Task: estimate the MS1 result for C30H18 (P21/c) (at 6 GPa).
Answer: electron effective mass m* 1.36 m0

Task: estimate the DFT (PBEsol) result for RbLuTe2 (P6_3/mmc).
Answer: electron effective mass m* 0.43 m0